DFT results

r²SCAN gives Au4Si (space group Im-3m) a real part ε1 of the complex permittivity for 633 nm light of -8.8 and an imaginary relative permittivity (2nk) at 633 nm of 25.
r²SCAN gives In3YCa2 (space group P4/mmm, #123) a real part ε1 of the complex permittivity for 633 nm light of -2.8 and an imaginary relative permittivity (2nk) at 633 nm of 23.
r²SCAN gives CuFeCaC (space group P4/nmm, #129) a real part ε1 of the complex permittivity for 633 nm light of -3.1 and an imaginary relative permittivity (2nk) at 633 nm of 14.
r²SCAN+rVV10 predicts that Au2Rb6OF (space group R-3m, #166) has a real part ε1 of the complex permittivity for 633 nm light of 2.1 and an imaginary relative permittivity (2nk) at 633 nm of 1.1.
r²SCAN gives Ti3TaNb4 (space group Immm) a real part ε1 of the complex permittivity for 633 nm light of -4.6 and an imaginary relative permittivity (2nk) at 633 nm of 15.
r²SCAN gives Al2Rh2Ca (space group P4/mbm, #127) a real part ε1 of the complex permittivity for 633 nm light of -2.1 and an imaginary relative permittivity (2nk) at 633 nm of 15.
r²SCAN gives GaPd2Pr (space group Pnma, #62) a real part ε1 of the complex permittivity for 633 nm light of -1.3 and an imaginary relative permittivity (2nk) at 633 nm of 17.
r²SCAN gives Ga3Ir2Co (space group P4/mmm, #123) a real part ε1 of the complex permittivity for 633 nm light of -0.82 and an imaginary relative permittivity (2nk) at 633 nm of 18.
r²SCAN predicts that In4PdBa (space group Pmma, #51) has a real part ε1 of the complex permittivity for 633 nm light of -8.3 and an imaginary relative permittivity (2nk) at 633 nm of 26.
r²SCAN gives AgCu3 (space group Cmmm, #65) a real part ε1 of the complex permittivity for 633 nm light of -11 and an imaginary relative permittivity (2nk) at 633 nm of 6.3.
r²SCAN predicts that Pd2Sr3O5 (space group Immm, #71) has a real part ε1 of the complex permittivity for 633 nm light of 8.5 and an imaginary relative permittivity (2nk) at 633 nm of 2.2.
r²SCAN+rVV10 gives Bi2Zn2Ba3Sb2 (space group C2/m, #12) a real part ε1 of the complex permittivity for 633 nm light of 17 and an imaginary relative permittivity (2nk) at 633 nm of 12.
r²SCAN gives GaAuRh2 (space group P4/mmm, #123) a real part ε1 of the complex permittivity for 633 nm light of -1.4 and an imaginary relative permittivity (2nk) at 633 nm of 20.
r²SCAN predicts that PtFe4Ta (space group F-43m, #216) has an imaginary relative permittivity (2nk) at 633 nm of 27.
r²SCAN gives CdMgEuAs2 (space group P3m1, #156) a real part ε1 of the complex permittivity for 633 nm light of 11 and an imaginary relative permittivity (2nk) at 633 nm of 3.0.
r²SCAN predicts that AuRh5Sc2B2 (space group P4/mbm, #127) has a real part ε1 of the complex permittivity for 633 nm light of -1.1 and an imaginary relative permittivity (2nk) at 633 nm of 26.
r²SCAN gives Hf2ZnGa (space group Amm2) a real part ε1 of the complex permittivity for 633 nm light of 0.98 and an imaginary relative permittivity (2nk) at 633 nm of 11.
r²SCAN predicts that Au5Sc6 (space group Immm, #71) has a real part ε1 of the complex permittivity for 633 nm light of -4.2 and an imaginary relative permittivity (2nk) at 633 nm of 7.3.
r²SCAN gives Ga3RhHf4 (space group Pmm2, #25) a real part ε1 of the complex permittivity for 633 nm light of -2.4 and an imaginary relative permittivity (2nk) at 633 nm of 17.
r²SCAN predicts that IrZr6Ge2 (space group P-62m, #189) has a real part ε1 of the complex permittivity for 633 nm light of -0.05 and an imaginary relative permittivity (2nk) at 633 nm of 20.
r²SCAN predicts that CuAlSi (space group F-43m) has a real part ε1 of the complex permittivity for 633 nm light of 20 and an imaginary relative permittivity (2nk) at 633 nm of 18.
r²SCAN gives Hf4C2BiP (space group P-6m2, #187) a real part ε1 of the complex permittivity for 633 nm light of -2.8 and an imaginary relative permittivity (2nk) at 633 nm of 16.
r²SCAN predicts that PtZr2N (space group Cmcm, #63) has a real part ε1 of the complex permittivity for 633 nm light of 3.8 and an imaginary relative permittivity (2nk) at 633 nm of 19.
r²SCAN+rVV10 predicts that VNaTe2 (space group C2/m, #12) has a real part ε1 of the complex permittivity for 633 nm light of 8.2 and an imaginary relative permittivity (2nk) at 633 nm of 4.5.